Computed values

r²SCAN gives SrLaON (Pbcm) a nitrogen electric field gradient (V<sub>zz</sub>) of 1.26 ×10²¹ V/m², an EFG asymmetry parameter η at the N site of 0.69, a modulus of the nitrogen nuclear quadrupole coupling e²Qq/h of 0.623 MHz and a highest-frequency N NQR line of 0.575 MHz.

r²SCAN predicts that Ag2Cd2GaAlTe3Se3 (P1) has a calculated smallest direct gap of 0.95 eV.

r²SCAN gives the Y-Ru-Rh-Sn compound YRuRhSn (F-43m) a plasma frequency of 2.11 eV, a Fermi velocity v<sub>F</sub> (rms) of 5.35 ×10⁵ m/s and a bulk resistivity × electron mean free path of 64.5 ×10⁻¹⁶ Ω m².

r²SCAN gives ordered Ba<sub>0.5</sub>Ca<sub>0.5</sub>IrN (P-4m2) a bare Drude plasma energy of 5.36 eV, a minimum Drude plasma frequency over polarization directions of 1.28 eV, an energy of the lowest plasmon mode of 11.82 eV, a LSPR quality factor −ε′/ε″ (λ = 633 nm) of 0.39 and a solar energy absorption of an opaque layer of 42 %.

r²SCAN gives Sc<sub>8</sub>P<sub>3</sub>Se<sub>4</sub> (C2/m) an ε′(633 nm) of 1.6 and an imaginary relative permittivity (2nk) at 633 nm of 5.4.

r2SCAN+rVV10 gives Pb<sub>5</sub>Ti<sub>6</sub>SnO<sub>18</sub> (lead titanium tin oxide) (P4mm) an atomic volume of 13 Å³ per atom.

r2SCAN+U predicts that CuCoCrO<sub>4</sub> (copper cobalt chromium oxide) (P4<sub>1</sub>22) has a modulus of the cobalt nuclear quadrupole coupling e²Qq/h of 11.5 MHz, a highest-frequency Co NQR line of 2.44 MHz, a chromium electric field gradient (V<sub>zz</sub>) of -1.87 ×10²¹ V/m², an EFG asymmetry parameter η at the Cr site of 0.94, a modulus of the chromium nuclear quadrupole coupling e²Qq/h of 6.79 MHz and a highest-frequency Cr NQR line of 3.86 MHz.

PBEsol predicts that Ga<sub>3</sub>BP<sub>4</sub> (R3m) (-2% [0001] uniaxial strain) has an atomic volume of 18 Å³ per atom.

r²SCAN gives the Ba-Ca compound Ba<sub>5</sub>Ca (C2/m) a modulus of rigidity of 5.4 GPa, an elastic modulus of 13.5 GPa, a Poisson's ratio ν of 0.26, a mass per unit volume of 3.18 g/cm^3, a bulk modulus of 9.2 GPa and an A^U of 2.8.

r2SCAN + spin-orbit coupling gives n-type carriers in rhombohedral boron carbide an absolute Seebeck coefficient S(T = 600 K) at doping level N = 1e+18 cm⁻³ of -753 μV K⁻¹, an absolute Seebeck coefficient S(T = 600 K) at doping level N = 1e+19 cm⁻³ of -555 μV K⁻¹, an absolute Seebeck coefficient S(T = 600 K) at doping level N = 1e+20 cm⁻³ of -358 μV K⁻¹ and an absolute Seebeck coefficient S(T = 600 K) at doping level N = 1e+21 cm⁻³ of -169 μV K⁻¹.

r²SCAN gives the Hf-Rh-Al compound Hf<sub>3</sub>Rh<sub>4</sub>Al (P4/mmm) an atomic volume of 16 Å³ per atom.

r²SCAN predicts that ordered YPt<sub>2</sub>Ga<sub>0.5</sub>Al<sub>0.5</sub> (P-3m1) has a partial DOS of Y 4d states at E<sub>F</sub> per eV and Y atom of 0.58, a partial DOS of Pt 5d states at E<sub>F</sub> per eV and Pt atom of 0.17, a partial DOS of Ga 4s states at E<sub>F</sub> per eV and Ga atom of 0.047, a partial DOS of Ga 4p states at E<sub>F</sub> per eV and Ga atom of 0.61 and a partial DOS of Al 3p states at E<sub>F</sub> per eV and Al atom of 0.63.

r²SCAN gives B19 RhMo (300 K) a third- to second-order force ratio F<sub>3</sub>/F<sub>2</sub> in percent at classical thermal displacements of 13, a % of heat-carrying phonon scattering from 4ph processes of 17 and a percentage of lattice thermal conductivity from wave-like tunnelling of 0.00.

PBEsol gives the (110) facet of BaScCuTe<sub>3</sub> (barium scandium copper telluride) (P2<sub>1</sub>/m) (film thickness 7.6 Å) a specific surface energy of 0.4 J m⁻².

r2SCAN+U gives FeTaO4 (Pbcn) (at 300 K) a phonon frequency below which 50% of the heat is carried for a grain size of 100 nm of 90 cm-1 and a phonon frequency below which 90% of the heat is carried for a grain size of 100 nm of 266 cm-1.

r²SCAN gives Pb<sub>2</sub>KIO<sub>6</sub> (P2<sub>1</sub>/c) a conduction-band density-of-states effective mass of 2.8 mₑ, a conduction band effective density of states N<sub>c</sub> at 300 K of 1.2e+20 cm⁻³, a splitting between the lowest and second-lowest conduction bands of 0.00 eV, a hole eff. mass of 5.1 mₑ, a valence band DOS mass of 9.9 mₑ and a N<sub>V</sub> (300 K) of 7.8e+20 cm⁻³.